Simulation summary

formula, space group, case, theory, result, experimental value
Co2Sn5, C2/c, -, r2SCAN meta-GGA, "r2SCAN plasma frequency 3.46 eV; electrical resistivity of a square nanowire 8 nm wide at 300 K (r2SCAN) 54.7 micro-ohm cm; electrical resistivity due to phonon scattering at 77 K, calculated with Ziman's formula and the r2SCAN functional 9.40 micro-ohm cm; Drude momentum relaxation time at T = 300 K calculated with r²SCAN 8.4 fs; phonon-limited (1/ρ)(dρ/dT) at T = 300 K from r2SCAN 0.349 % per K; resistivity anisotropy ρ_max/ρ_min (r2SCAN) 1.66", -
Cu2HfRb2Se4, C2/m, -, r2SCAN+rVV10, mean atoms-in-molecules (AIM) basin volume for Rb 26.2 Å³; mean atoms-in-molecules (AIM) basin volume for Cu 13.7 Å³; mean atoms-in-molecules (AIM) basin volume for Hf 13.4 Å³; mean atoms-in-molecules (AIM) basin volume for Se 30.6 Å³, -
CuPdPt2, P4/mmm, -, r2SCAN meta-GGA, magnitude of the Pd spin magnetic moment with spin-orbit coupling 0.00 Bohr magnetons; spin contribution to the total magnetic moment with SOC 0.00 μB per formula unit, -
rhombohedral Sb, R-3m, -, "BEEF-vdW, Reuss's bound, as under hydrostatic pressure", compression modulus 18 GPa, bulk modulus 40.4 GPa (piston-cylinder compression)
Bi2SSe2, R-3m, -, r2SCAN+D4, energy of exfoliation 15.4 meV/Å^2; non-dispersion part of the exfoliation energy 4.29 meV/Å^2, -
HfZr2W3N6, P3, -, BEEF-vdW, calculated energy gap 0.00 eV, -
ThI3Cl, C2/m, -, r2SCAN meta-GGA, band gap E_g neglecting spin-orbit coupling (r2SCAN) 2.69 eV, -
C10H20Cl2CuN4O10, P-1, -, r2SCAN+rVV10, hull distance 168 meV/atom; cohesive energy (E_coh) 4.42 eV/atom; volumetric mass density 1.90 g cm⁻³, -
CoIr2Sc4, R-3m, -, r2SCAN meta-GGA, magnetic moment per atom 0.00 μB/atom, -
BeMn3Te4, P3m1, fixed BeCd3Te4 cell, r2SCAN meta-GGA, lowest zone-centre optic mode frequency (negative when imaginary) 31.39 1/cm, -
MgLu2SiO6, I4/m, -, r2SCAN meta-GGA, lowest zone-centre optic mode frequency (negative when imaginary) -205.8 1/cm; average ε_∞ 4.003; directionally averaged long-wavelength refractive index 2.001; Δn (n_e − n_o) 0.098, -
Mg5Pd6Y, P2/m, -, r2SCAN meta-GGA, n(Y 4d) per atom summed over filled states 2.2; centroid of the occupied Y 4d PDOS (E_F = 0) -2.95 eV; n(Pd 4d) per atom summed over filled states 9.6; centroid of the occupied Pd 4d PDOS (E_F = 0) -3.26 eV, -
leiteite (zinc metaarsenite), -, -, r2SCAN+rVV10, hull distance 0.0 meV/atom; cohesive energy (E_coh) 4.18 eV/atom; volumetric mass density 4.70 g cm⁻³, "density 4.62 g/cm³ (leiteite, single crystal)"
CaPdSn2Zn, I-4m2, -, r2SCAN meta-GGA, ⟨q_Bader⟩(Ca) 1.43 e; ⟨q_Bader⟩(Pd) -0.76 e; ⟨q_Bader⟩(Zn) 0.06 e; ⟨q_Bader⟩(Sn) -0.36 e, -
Ba8Rh2Au3, C2/m, "neutral Au vacancy, site 2a at 0 0 0, Au-rich", r2SCAN meta-GGA, unrelaxed formation energy E_f 1.12 eV; total moment difference (final − initial) 0.2 Bohr magnetons, -
MgO6RhY2, P21/c, -, r2SCAN meta-GGA, ΔH_f -2.82 eV/atom, -